* spinel CoLiNbO4, ion: Li, by: vacancy, directions: 1: a learned potential (on structures that it relaxed and DFT didn't) MLIP migration energy for vacancy-mediated Li diffusion along the most favorable pathway 0.10 eV